Simulation summary

Task: estimate the r²SCAN+rVV10 result for hexagonal WC(10-10) deposited on monoclinic MgMoO4(110) (remark: this method failed a lab check: work of separation).
Answer: ideal work of separation (W_sep) 0.450 J/m2

Q: What does DFT-r2SCAN give for K2BaBe2F8 (space group R-3m)?
A: The magnitude of e²qQ/h at the Ba site is 97.2 MHz, the frequency of the uppermost Ba NQR line is 48.6 MHz and the principal EFG component Vzz at the Be site is 0.00 ×10²¹ V/m².

Q: What does DFT-r2SCAN give for tetragonal BiGa2Sr5 (space group #140)?
A: The net μ_spin (SOC) is 2.24 μB per formula unit.

Task: estimate the DFT-r2SCAN result for a Cd-on-Ag substitution (site 1 of 3) in tetragonal CuAg6 (space group #139) (1-in-30 replacement).
Answer: cell length a 2.888 Å, cell parameter along the c axis 27.73 Å, mean distance between the dopant and its 12 nearest neighbours 2.920 Å and relative change in volume per atom 0.485 %